Simulation summary

hexagonal Nd1 Pd1 Zn1 (space group P-62m, no. 189); DFT-r2SCAN; D_calc: 8.40 g/cm³; formation energy with respect to competing phases: 12 meV/atom; D(EF): 0.63 per eV per atom
monoclinic Ga4 S1 Se1 Te2 (space group Pm, no. 6), -1% uniaxial strain parallel to [010]; HSE06+D3; calculated minimum direct band gap: 1.302 eV; strain energy: 0.771 meV/atom; applied uniaxial stress (σ > 0 for tension): -0.796 GPa
orthorhombic Cs1 H1 Ni1 (space group Cmcm, no. 63); DFT-r2SCAN; lowest ω_opt(Γ) (< 0 if imaginary): 39.37 cm-1
Rh(001) bonded to β-gallia-type Ga₂O₃(010); r2SCAN+rVV10 (remark: this method failed a lab check: a work of adhesion's change between two substrates); work of separation: 2.51 J/m^2; work of adhesion Wad (at most 2γ_metal): 2.51 J/m^2; wetting angle θ: 101 °
orthorhombic Sn1 Ti5 (space group Cmmm, no. 65); DFT-r2SCAN; D_calc: 5.52 g/cm³; formation energy with respect to competing phases: 19 meV/atom; cohesive energy: 4.66 eV per atom; D(EF): 0.60 per eV per atom
orthorhombic Pt4 Sc2 Si1 Sn1 (space group Amm2, no. 38); DFT-r2SCAN; reflectivity (450 nm): 46 %; reflectivity (550 nm): 49 %; reflectivity (633 nm): 48 %; reflectivity (650 nm): 48 %
rhombohedral Li1 Nb1 O6 Te1 (space group R3, no. 146); DFT-r2SCAN; bulk modulus B0: 119 GPa
CuHg2AlS4 (space group I-4), Mg on Al's site, in the growth that favours it most; r2SCAN with HSE06 band edges; formation energy with the Fermi level at midgap: 0.57 eV
monoclinic Hf1 P6 Y5 (space group C2/m, no. 12); DFT-r2SCAN; ε1 at 633 nm: 11; imaginary part of the dielectric function at 633 nm: 9.3
tetragonal Cr1 F6 Sr2 (space group P4₂/mnm, no. 136); r2SCAN+U; E_hull: 141 meV/atom; D_calc: 3.73 g/cm³
rock salt muriate of potash; r2SCAN+rVV10; D_calc: 2.04 g/cm³; formation energy with respect to competing phases: -344 meV/atom; cohesive energy: 3.41 eV per atom; vs measured: density 1.98 g/cm³ (sylvine), cohesive energy 647.67 kJ/mol (enthalpy of atomisation at 298.15 K)
MnRh2Pt (space group P4/mmm); DFT-r2SCAN; ρ × λ (worst axis): 10.1 ×10⁻¹⁶ Ω m²
rhombohedral C2 N1 Ta4 (space group R-3m, no. 166), dilute limit of Mg doping; DFT-r2SCAN; dilute heat of solution of Mg: -0.94 eV; dissolution energy of magnesium at saturation: -0.02 eV; lattice volume change per dissolved magnesium atom: -1.6 Å³
tetragonal indium antimony telluride (space group I4/mmm, no. 139); r2SCAN+rVV10; In–Sb nearest-neighbor distance: 2.98 angstrom; In–Te nearest-neighbor distance: 3.07 angstrom
margarosanite (Ca₂PbSi₃O₉); DFT-r2SCAN; electronic contribution to the dielectric constant: 3.14; ionic dielectric constant ε_ion: 8.55; n: 1.77; Δn: 0.068; reflectance in the transparent region below the gap: 0.077; electronic polarizability αe: 19.5 Å³ per formula unit
tetragonal Li5 Pt1 (space group P4/mmm, no. 123); WC; bulk modulus B0: 25 GPa
monoclinic Mo2 O9 Zn3 (space group P2₁/m, no. 11), Mo-site Cd (site 2 of 2), on 1 of 4 sublattice sites; r2SCAN+rVV10 (remark: doubtful: it includes the strain energy of another functional's geometry); substitutional energy: 11.4 eV
BaSnIr2O6 (space group C2/m), (001) surface; DFT-r2SCAN; E_surf: 0.7 J/m^2
monoclinic Ag2 Cu1 Fr1 Se2 (space group C2/m, no. 12); DFT-HSE06; calculated lowest direct bandgap: 2.87 eV; calculated E_gap with SO coupling: 2.54 eV; calculated minimum direct band gap with spin-orbit coupling: 2.80 eV
orthorhombic uranyl dichloride (space group Pnma, no. 62); DFT-r2SCAN; F_vib(50 K): 48 meV/atom; F_vib(100 K): 44 meV/atom; F_vib(200 K): 26 meV/atom; F_vib(298 K): -2 meV/atom; F_vib(600 K): -125 meV/atom; F_vib(1000 K): -346 meV/atom
cubic Pd3 Sb4 Zr3 (space group I-43d, no. 220), temperature: 300 K; DFT-r2SCAN; median free path of the heat carriers: 32 nm; median heat-carrier speed: 2.2 km s⁻¹; median relaxation time τ of the heat carriers: 14 ps
tetragonal Hf2 Sb1 (space group I4/mmm, no. 139); DFT-r2SCAN; calculated E_gap with SO coupling: 0.00 eV
orthorhombic Al8 Au5 La2 Si2 (space group Cmmm, no. 65); DFT-r2SCAN; absorption cross section per unit volume of a small sphere in water from 400 to 700 nm: 19 μm²/μm³; absorption cross section per unit volume of a small sphere in water from 700 to 1350 nm: 6.1 μm²/μm³
orthorhombic Co1 Ge2 Ho1(001) (space group Cmcm, no. 63), outermost layer Co1 Ge2 Ho1, subsurface Co1 Ge2 Ho1; DFT-r2SCAN; mean in-plane tensile surface stress: 2.4 N/m